{"compound": "Sn2Ge5Si", "space_group": "P3m1", "method": "HISS", "volume of the conventional unit cell [Å³]": 199.4, "number of atoms in the cell": 8}
{"compound": "SnPt₆Nb", "space_group": "No. 123", "method": "optB88-vdW", "volume of the unit cell (Z = 1) [Å³]": 132.2, "volume per atom [Å³]": 16.53}
{"compound": "Hf₃C₂Sb₂", "space_group": "No. 166", "method": "DFT-r2SCAN", "unit cell volume (hexagonal axes, Z = 3) [Å³]": 400.3}
{"compound": "ordered Hf₀.₅Ti₀.₅S₂", "space_group": "No. 10", "method": "rev-vdW-DF2", "volume of the unit cell [Å³]": 120.4, "number of atoms in the cell": 6, "volume per atom [Å³]": 20.07}